When Cu2ZrO4 in I41/a is calculated with r2SCAN+U, the cell volume per atom is 10.2 Å^3/atom.

When cubic C6N6Na2OsZn in No. 225 is calculated with DFT (LDA), the directional harmonic mean hole mass ⟨1/mh*⟩⁻¹ is 1.444 mₑ.

When hexagonal SrPdO3 (strontium palladium oxide) in No. 186 is calculated with DFT (r2SCAN), the bulk elastic modulus is 71 GPa.

We ran DFT (r2SCAN) on monoclinic LiYO2 in P21/c and found that its B/G is 2.22, its longitudinal sound velocity vL is 6.62 km/s, its S-wave velocity VS is 3.51 km/s, its vm is 3.92 km/s, its Debye temperature θD is 497 K and its minimum phonon thermal conductivity is 1.4 W/m·K.

We ran r2SCAN+rVV10 on tetragonal Cl12Rb4SbSc in No. 123 and found that its number of electrons in occupied 4p states per Rb atom is 6.0, its barycentre of the filled part of the Rb 4p band referenced to the valence band edge Ev is -8.90 eV, its number of electrons in occupied 3d states per Sc atom is 1.5, its number of electrons in occupied 5s states per Sb atom is 1.3, its barycentre of the filled part of the Sb 5s band referenced to the valence band edge Ev is -11.14 eV and its number of electrons in occupied 5p states per Sb atom is 2.2.

We ran DFT (r2SCAN) on KMgCl3 in P4/mbm and found that its conduction-band effective mass is 0.43 mₑ.

We ran DFT (r2SCAN) on rhombohedral BBe2F2FrO3 in No. 155 and found that its energy offset between the first and second valence bands is 0.00 eV.

When rhombohedral Pb4CdS5 (lead cadmium sulfide) in No. 166 is calculated with PET-OMAD-S (machine-learned potential), the minimum optical phonon frequency ω_min at the Γ point (imaginary modes negative) is 33.62 cm^-1.

When hexagonal intermetallic TmCuSn in No. 194 is calculated with DFT (r2SCAN), the modulus of rigidity (G) is 49.8 GPa, the modulus of elasticity is 125 GPa, the Poisson's ratio ν is 0.25, the density ρ is 9.31 g/cm3, the bulk modulus −V(∂P/∂V) is 78.8 GPa and the AU is 0.47.

We ran DFT-PBEsol on tetragonal intermetallic Y4AgIn in No. 123 and found that its minimum optical phonon frequency ω_min at the Γ point (imaginary modes negative) is 60.54 cm^-1, its ρab (phonon-limited, 300 K) is 75.34 μΩ cm, its phonon-limited resistivity along the c axis at room temperature is 262.5 μΩ cm, its electron-phonon coupling strength λ is 0.489 and its electron mean free path (EMFP) at room temperature is 2.327 nm.

We ran r2SCAN + SOC on electrons in the conduction band of tetragonal Pt5InP (platinum indium phosphide) in No. 123 (remark: The undoped crystal's own electrons and holes change the coefficient by 10 μV/K or more up to 10²¹ per cm³ at 300 K, up to 10²¹ at 600 K and up to 10²¹ at 900 K, and the second set's often at heavier doping and lower temperature too. Those values hang on the overlap, and on giving electrons and holes the same relaxation time. r2SCAN can close a real gap. HSE06 gives these bands no gap) and found that its maximum S²σ/τ at room temperature is 0.55 ×10¹⁰ W/(m K² s), its maximum S²σ/τ at 600 K is 2.7 ×10¹⁰ W/(m K² s) and its maximum S²σ/τ at 900 K is 6.4 ×10¹⁰ W/(m K² s).

We ran r2SCAN+U on triclinic Y4MgMn3O12 (yttrium magnesium manganese oxide) in No. 2 and found that its saturation magnetisation μ_0M_s is 0.58 T.

When monoclinic Fe3NS2 in No. 5 is calculated with DFT (r2SCAN), the cell volume per atom is 15.5 Å^3/atom.

We ran GAM on tetragonal Al2As3Ga2N in No. 115 (+2.25% biaxial (001) strain at constant perpendicular cell length) and found that its lowest photon energy hν with α ≥ 10 μm⁻¹ is 1.536 eV, its reflectivity R(λ = 589 nm) is 30.61 %, its refractive index at 589 nm is 3.281, its optical constant k at λ = 589 nm is 0.765, its refractive index at 193 nm is 1.338 and its optical constant k at λ = 193 nm is 2.526.

When orthorhombic MgNb2O4 (magnesium niobium oxide) in No. 60 is calculated with r2SCAN, of the electrons alone, at long wavelengths, the double refraction is 1.337 and the refractive index (RI) is 2.861.

When orthorhombic intermetallic Mg4La2PtAg in No. 38 is calculated with AM05, the cell volume per atom is 23.6 Å^3/atom.

We ran DFT (r2SCAN) on CrRh2Ir5 in I4/mmm and found that its calculated band gap is 0.00 eV.

We ran r2SCAN+rVV10 on spinel CdSe4Y2 in No. 227 and found that its number of electrons in occupied 4d states per Y atom is 1.7, its number of electrons in occupied 4d states per Cd atom is 10, its barycentre of the filled part of the Cd 4d band referenced to the valence band edge Ev is -7.95 eV, its number of electrons in occupied 4p states per Se atom is 4.9 and its barycentre of the filled part of the Se 4p band referenced to the valence band edge Ev is -1.77 eV.

When tetragonal intermetallic Sc4Pd5In in No. 123 is calculated with SevenNet-l3i5 (machine-learned potential) (remark: without LO-TO splitting), the highest optical phonon frequency at Γ is 251 cm^-1.

When electrons in the conduction band of cubic GeMg6O8 in No. 225 is calculated with r2SCAN + SOC, the S (600 K, doping 1e+18 cm⁻³) is -458 μV K⁻¹, the S (600 K, doping 1e+19 cm⁻³) is -264 μV K⁻¹ and the S (600 K, doping 1e+20 cm⁻³) is -100 μV K⁻¹.

When the Al0.5Ga0.5N/AlN heterojunction, (0001) orientation, at the in-plane lattice constant of AlN is calculated with HSE06 + SOC (remark: this method failed a lab check: barrier for holes), the band offset VBM(Al0.5Ga0.5N) − VBM(AlN) is 0.451 eV.

We ran Boltzmann equation in PET-MAD, on a structure that the potential relaxed and DFT didn't on half-Heusler NbRuSb in No. 216 (temperature: 300) and found that its average lattice thermal conductivity at room temperature from the Boltzmann transport equation with a machine-learned potential is 17.11 W/m·K, its largest principal value of the lattice thermal conductivity tensor at room temperature (machine learning interatomic potential, phonon BTE) is 17.11 W/m·K, its lattice contribution to the thermal conductivity at room temperature, minimized over direction (Boltzmann equation, ML interatomic potential) is 17.11 W/m·K, its ratio of maximum to minimum directional lattice thermal conductivity at room temperature from the Boltzmann transport equation with a machine learning interatomic potential is 1.00, its isotopically pure mean κL at room temperature (MLIP, BTE) is 17.50 W/m·K and its average phonon broadening relative to mode frequency at room temperature from the BTE with a machine-learning force field is 0.50 %.

We ran DFT (r2SCAN) on orthorhombic Sr2Rh3Sb4 (strontium rhodium antimonide) in No. 69 and found that its mean Bader charge on strontium atoms is 1.41 e, its mean Bader charge on rhodium atoms is -0.67 e and its mean Bader charge on antimony atoms is -0.20 e.

When monoclinic intermetallic TaNb3 in No. 10 (lattice fixed to that of TaMo3) is calculated with hybrid DFT (HSE06), the density of states within about 0.2 eV of the Fermi energy is 1.113 states/eV per atom.